Simulation summary

formula; space group; case; functional; remark; result
RhAuBi6; C2/m; -; r2SCAN+rVV10; -; calculated electronic band gap 0.00 eV
Ca5YGe3; Pnma; (001) face; r2SCAN; -; work function 2.79 eV
YTl2InBr6; R3; Cd substituting for Tl (site 2 of 2), 1 in 6; LDA; -; "cell spin magnetic moment 0.965 μB; maximum site-projected spin moment 0.230 μB"
ordered Cs0.6Li0.4I; Imm2; -; PET-OMAD-S (machine-learned potential); without LO-TO splitting; highest phonon wavenumber at q = 0 (without LO–TO splitting) 308 1/cm